Simulation summary

[the Boltzmann equation for a metal (r²SCAN, scaled by Ziman's formula, with PBEsol's spin-orbit correction)] Hf4C3O [Cmmm]: phonon-limited resistivity at 77 K from the Ziman formula (r2SCAN, including any spin-orbit correction) = 1.53 μΩ cm